When Zn$_5$Pb$_2$STe$_6$ [R3m, #160] is calculated with DFT-PBE, the unit cell volume (hexagonal axes, 42 atoms) is 1349 Å³.
When face-centered cubic hafnium is calculated with DFT-r2SCAN, the unit cell volume (4 atoms) is 89.62 Å³.